Computed values

## Cu2HfIn [Fm-3m, #225]
r²SCAN results
unit cell volume: 256.0 Å³
number of atoms in the cell: 16
volume per atom: 16.00 Å³